Simulation summary

DFT (r2SCAN) run on LuTa3O9 [Pnma] finished: me* (DOS) = 2.2 m_0, electron effective density of states (Nc) at room temperature = 8.1e+19 cm⁻³, energy separation to the next conduction band = 0.00 eV, hole effective mass = 2.4 m_0, mh* (DOS) = 2.2 m_0, 300 K effective density of valence-band states NV = 7.9e+19 cm⁻³
r2SCAN+rVV10 run on K2[B(OH)3](C2O4) [Pnma] finished: me* (DOS) = 3.1 m_0, electron effective density of states (Nc) at room temperature = 1.4e+20 cm⁻³, energy separation to the next conduction band = 0.00 eV, hole effective mass = 21 m_0, mh* (DOS) = 19 m_0, 300 K effective density of valence-band states NV = 2e+21 cm⁻³